Ho2MgTe4 (Fd-3m, #227) by r²SCAN → cell volume V (Z = 8) 1945 Å³, volume per atom 34.74 Å³
LiN3 (R-3m, #166) by SCAN+rVV10 → cell volume V (hexagonal axes) 126.1 Å³, number of formula units Z 3
LiBaCeTe3 (Cmcm, #63) by r²SCAN+rVV10 → cell volume V 813.8 Å³, number of formula units Z 4
chalcopyrite ZnGeAs2 by r²SCAN+rVV10 → cell volume V 356.2 Å³, number of formula units Z 4
TaMo3Se8 (P-6m2, #187) by GFN1-xTB (tight binding) (remark: doubtful: it relaxed to a cell whose proportions differ from the given one's by over 8%) → cell volume V (Z = 1) 237.9 Å³
PbLaS2F (P4/nmm, #129) by PBEsol → cell volume V (Z = 2) 233.9 Å³
LiSc (P4mm, #99) by PBEsol → cell volume V 170.7 Å³, number of atoms in the cell 8
In2SeS (P21/m, #11) by PET-OMAD-S+D3(BJ) (machine-learned potential) → cell volume V 209.3 Å³, number of formula units Z 2
Y2Pt2PSb (R3m, #160) by rev-vdW-DF2 → cell volume V (hexagonal axes, 18 atoms) 405.8 Å³
HfTiBiP (P-3m1) by r²SCAN → cell volume V 160.2 Å³, number of atoms in the cell 8
BaPbSn2O6 (P4/mmm) by MACE-MPA-0 (machine-learned potential) → cell volume V (Z = 1) 143.3 Å³, volume per atom 14.33 Å³
InOBr (Pmmn, #59) by rev-vdW-DF2 → cell volume V 130.4 Å³, number of formula units Z 2
BaMgAuGa2 (Imm2, #44) by PBEsol → cell volume V 230.2 Å³, number of formula units Z 2
PtSe2 (R-3m) by HSE06+D3(BJ) → cell volume V (hexagonal axes) 190.2 Å³, number of atoms in the cell 9
ScRuPtGa (F-43m, #216) by r²SCAN → cell volume V 242.4 Å³, number of formula units Z 4, volume per atom 15.15 Å³
InSe (R3m, #160) by HSE06+D3 → cell volume V (hexagonal axes) 337.3 Å³, number of formula units Z 6, volume per atom 28.11 Å³
GaAl4As4Sb (I-4m2, #119) by PBEsol → cell volume V (20 atoms) 479.9 Å³
Sc2ZnSnO6 (P-6m2, #187) by PBEsol → cell volume V (10 atoms) 119.7 Å³
InNbO4 (C2/m) by MACE-MPA-0 (machine-learned potential) → cell volume V (Z = 4) 357.1 Å³
NbMnGe4 (C2/m) by PBE → cell volume V (12 atoms) 186.1 Å³
orthorhombic Ta2NiSe5 by r²SCAN+rVV10 → cell volume V 708.2 Å³, number of atoms in the cell 32
ordered PbTe0.5S0.5 (P4/mmm, #123) by rev-vdW-DF2 → cell volume V (4 atoms) 128.8 Å³, volume per atom 32.19 Å³
PbGe7 (Pmm2, #25) by GFN1-xTB (tight binding) → cell volume V 209.0 Å³, number of formula units Z 1
V2O3 (C2/m, #12) by CHGNet 0.3.0 (machine-learned potential) (remark: doubtful: it relaxed to a cell whose proportions differ from the given one's by over 8%) → cell volume V (20 atoms) 220.7 Å³, volume per atom 11.03 Å³
Sn3Si5C6Ge2 (P3m1, #156) by rev-vdW-DF2 → cell volume V 242.2 Å³, number of atoms in the cell 16
CsRb3Mg2Sn2 (Pm) by r²SCAN → cell volume V (8 atoms) 356.5 Å³
MnPtGa (P63/mmc) by LDA → cell volume V 82.52 Å³, number of formula units Z 2
BaSrSeTe (R3m, #160) by r²SCAN → cell volume V (hexagonal axes) 445.8 Å³, number of formula units Z 3, volume per atom 37.15 Å³
Y3Si6N11 (P4bm, #100) by HSE06 → cell volume V 474.0 Å³, number of atoms in the cell 40, volume per atom 11.85 Å³
B1 PbSe by r²SCAN+rVV10 → cell volume V (8 atoms) 231.4 Å³
FeCr2S4 (C2/m, #12) by r²SCAN → cell volume V (Z = 2) 235.9 Å³
RuNb3C2N2 (P3m1, #156) by SevenNet-l3i5 (machine-learned potential) → cell volume V (8 atoms) 89.98 Å³, volume per atom 11.25 Å³